Simulation summary

* Ru/ZnO (10-10) Schottky junction: r2SCAN interfacial energy σ 2.78 J/m²
* RhSi/SiGe (110) Schottky junction: r2SCAN interfacial energy σ 1.27 J/m²
* Ni3Si/3C-SiC (110) Schottky junction: r2SCAN interfacial energy σ 2.32 J/m²
* PtGe/AlGaN2 (000-1) Schottky junction: r2SCAN interfacial energy σ 1.74 J/m²
* ScCo/α-Ga2O3 (0001) Schottky junction: r2SCAN interfacial energy σ -2.13 J/m²
* ZrN/Ga2AsSb (001) Schottky junction: r2SCAN interfacial energy σ 1.28 J/m²
* ErPt2/SiGe (100) Schottky junction: r2SCAN interfacial energy σ 0.13 J/m²
* ScSi on Si(001), with segregated Te: r2SCAN interfacial energy σ 1.03 J/m²
* TiSi/Si (111) Schottky junction, with segregated In: r2SCAN interfacial energy σ 1.43 J/m²
* CuAl2/AlN (0001) Schottky junction: r2SCAN interfacial energy σ 1.48 J/m²
* VSi2/AlSb (001) Schottky junction: r2SCAN interfacial energy σ 1.79 J/m²
* Hf2Au on O-terminated diamond(001): r2SCAN interfacial energy σ -5.40 J/m²
* TaNi3/ZnO (0001) Schottky junction: r2SCAN interfacial energy σ 0.57 J/m²
* Ni2In3 on 4H-SiC(0001): r2SCAN interfacial energy σ 1.69 J/m²
* Yb/AlGaAs2 (001) Schottky junction: r2SCAN interfacial energy σ -2.47 J/m²
* VCoSi on SiGe(001): r2SCAN interfacial energy σ 1.52 J/m²